Calculated properties

formula	symmetry	system	lab value	theory	result
CoNTi	P4/nmm, no. 129	j: 0.4, double counting: fixed, bands: r2scan, kelvin: 600	-	r2SCAN+DMFT at 600 K with J = 0.4 eV and a fixed double counting, paramagnetic	DMFT bandgap Eg in the PM phase 0.0 eV; maximum persistent local moment μ_loc (one Cartesian component, paramagnetic DMFT) 0.64 Bohr magnetons; maximum instantaneous local moment along a single axis (DMFT) 1.44 Bohr magnetons
O24Sr7Tc8	P-4m2, no. 115	double counting: following, bands: pbesol, kelvin: 600	-	PBEsol+DMFT at 600 K, paramagnetic	DMFT bandgap Eg in the PM phase 0.0 eV; maximum persistent local moment μ_loc (one Cartesian component, paramagnetic DMFT) 2.01 Bohr magnetons; maximum instantaneous local moment along a single axis (DMFT) 2.45 Bohr magnetons
Heusler Co2MnSn	-	j: 0.5, double counting: fixed, bands: r2scan, kelvin: 600	-	r2SCAN+DMFT at 600 K with J = 0.5 eV and a fixed double counting, paramagnetic	DMFT bandgap Eg in the PM phase 0.0 eV; maximum persistent local moment μ_loc (one Cartesian component, paramagnetic DMFT) 3.04 Bohr magnetons; maximum instantaneous local moment along a single axis (DMFT) 3.29 Bohr magnetons
Mn4Si2Zr	P4_2/mnm, no. 136	double counting: fixed, bands: pbesol, kelvin: 600	-	PBEsol+DMFT at 600 K with a fixed double counting, paramagnetic	DMFT bandgap Eg in the PM phase 0.0 eV; effective mass enhancement from dynamical mean-field theory 2.88; DMFT electronic specific heat coefficient per formula unit 53.3 mJ/(mol K²); maximum persistent local moment μ_loc (one Cartesian component, paramagnetic DMFT) 1.42 Bohr magnetons; maximum instantaneous local moment along a single axis (DMFT) 2.47 Bohr magnetons
La3Ni2In7	Cmmm	-	-	r2SCAN+DMFT at 600 K with a fixed double counting, paramagnetic	DMFT bandgap Eg in the PM phase 0.0 eV; effective mass enhancement from dynamical mean-field theory 1.08; maximum instantaneous local moment along a single axis (DMFT) 0.98 Bohr magnetons; maximum persistent local moment μ_loc (one Cartesian component, paramagnetic DMFT) 0.05 Bohr magnetons
Co3Cu5	R-3m, no. 166	double counting: fixed, bands: r2scan, kelvin: 600	-	r2SCAN+DMFT at 600 K with a fixed double counting, paramagnetic	DMFT bandgap Eg in the PM phase 0.0 eV; maximum persistent local moment μ_loc (one Cartesian component, paramagnetic DMFT) 0.74 Bohr magnetons; maximum instantaneous local moment along a single axis (DMFT) 1.54 Bohr magnetons
Sr8ScHfV6O24	Pm-3m	double counting: fixed, bands: r2scan, kelvin: 600	-	r2SCAN+DMFT at 600 K with a fixed double counting, paramagnetic	DMFT bandgap Eg in the PM phase 0.0 eV; maximum persistent local moment μ_loc (one Cartesian component, paramagnetic DMFT) 0.66 Bohr magnetons; maximum instantaneous local moment along a single axis (DMFT) 1.57 Bohr magnetons
Co8Mn3Si5	Pm-3m, no. 221	j: 0.0, double counting: fixed, bands: pbesol, kelvin: 600	-	PBEsol+DMFT at 600 K with J = 0 eV and a fixed double counting, paramagnetic	DMFT bandgap Eg in the PM phase 0.0 eV; effective mass enhancement from dynamical mean-field theory 1.60; DMFT electronic specific heat coefficient per formula unit 173.4 mJ/(mol K²); maximum persistent local moment μ_loc (one Cartesian component, paramagnetic DMFT) 0.53 Bohr magnetons; maximum instantaneous local moment along a single axis (DMFT) 1.61 Bohr magnetons
D8₈ Mn5Si3	-	j: 0.5, double counting: fixed, bands: r2scan, kelvin: 600	Mn5Si3 (P63/mcm): band gap 0 eV (metallic, no gap)	r2SCAN+DMFT at 600 K with J = 0.5 eV and a fixed double counting, paramagnetic	DMFT bandgap Eg in the PM phase 0.0 eV; effective mass enhancement from dynamical mean-field theory 1.50; DMFT electronic specific heat coefficient per formula unit 31.1 mJ/(mol K²); maximum persistent local moment μ_loc (one Cartesian component, paramagnetic DMFT) 0.48 Bohr magnetons; maximum instantaneous local moment along a single axis (DMFT) 1.88 Bohr magnetons
Au6Pd4V5	C2/m, no. 12	double counting: fixed, bands: r2scan, kelvin: 600	-	r2SCAN+DMFT at 600 K with a fixed double counting, paramagnetic	DMFT bandgap Eg in the PM phase 0.0 eV; maximum persistent local moment μ_loc (one Cartesian component, paramagnetic DMFT) 1.17 Bohr magnetons; maximum instantaneous local moment along a single axis (DMFT) 2.28 Bohr magnetons
Ni2Pd4Te	P4/mmm	double counting: fixed, bands: pbesol, kelvin: 600	-	PBEsol+DMFT at 600 K with a fixed double counting, paramagnetic	DMFT bandgap Eg in the PM phase 0.0 eV; effective mass enhancement from dynamical mean-field theory 2.90; DMFT electronic specific heat coefficient per formula unit 46.2 mJ/(mol K²); maximum persistent local moment μ_loc (one Cartesian component, paramagnetic DMFT) 0.70 Bohr magnetons; maximum instantaneous local moment along a single axis (DMFT) 1.05 Bohr magnetons
MnTi2W13	R-3m, no. 166	double counting: fixed, bands: pbesol, kelvin: 600	-	PBEsol+DMFT at 600 K with a fixed double counting, paramagnetic	DMFT bandgap Eg in the PM phase 0.0 eV; effective mass enhancement from dynamical mean-field theory 1.09; DMFT electronic specific heat coefficient per formula unit 18.1 mJ/(mol K²); maximum persistent local moment μ_loc (one Cartesian component, paramagnetic DMFT) 0.36 Bohr magnetons; maximum instantaneous local moment along a single axis (DMFT) 2.07 Bohr magnetons
Y12Co6Ag	Im-3	-	-	PBEsol+DMFT at 600 K with a fixed double counting, paramagnetic	DMFT bandgap Eg in the PM phase 0.0 eV; effective mass enhancement from dynamical mean-field theory 1.11; DMFT electronic specific heat coefficient per formula unit 47.9 mJ/(mol K²); maximum instantaneous local moment along a single axis (DMFT) 1.42 Bohr magnetons; maximum persistent local moment μ_loc (one Cartesian component, paramagnetic DMFT) 0.13 Bohr magnetons
Mn4NTi4	R-3m, no. 166	double counting: fixed, bands: r2scan, kelvin: 600	-	r2SCAN+DMFT at 600 K with a fixed double counting, paramagnetic	DMFT bandgap Eg in the PM phase 0.0 eV; effective mass enhancement from dynamical mean-field theory 1.35; DMFT electronic specific heat coefficient per formula unit 28.3 mJ/(mol K²); maximum persistent local moment μ_loc (one Cartesian component, paramagnetic DMFT) 0.39 Bohr magnetons; maximum instantaneous local moment along a single axis (DMFT) 2.00 Bohr magnetons
CoMg2	Fm-3m, no. 225	-	-	PBEsol+DMFT at 600 K with a fixed double counting, paramagnetic	DMFT bandgap Eg in the PM phase 0.0 eV; effective mass enhancement from dynamical mean-field theory 2.36; DMFT electronic specific heat coefficient per formula unit 24.7 mJ/(mol K²); maximum instantaneous local moment along a single axis (DMFT) 1.34 Bohr magnetons; maximum persistent local moment μ_loc (one Cartesian component, paramagnetic DMFT) 0.76 Bohr magnetons
Ni2Pd3	P4/nmm, no. 129	-	-	r2SCAN+DMFT at 600 K with a fixed double counting, paramagnetic	DMFT bandgap Eg in the PM phase 0.0 eV; maximum instantaneous local moment along a single axis (DMFT) 1.06 Bohr magnetons; maximum persistent local moment μ_loc (one Cartesian component, paramagnetic DMFT) 0.63 Bohr magnetons